- La6MoO12 (space group R-3), electrons: HSE06 + SOC (remark: The electrons are so heavy that they may hop rather than move in bands, which the calculation assumes) S at carrier concentration 1e+18 cm⁻³ and T = 900 K -802 μV/K, S at carrier concentration 1e+19 cm⁻³ and T = 900 K -603 μV/K, S at carrier concentration 1e+20 cm⁻³ and T = 900 K -404 μV/K, S at carrier concentration 1e+21 cm⁻³ and T = 900 K -202 μV/K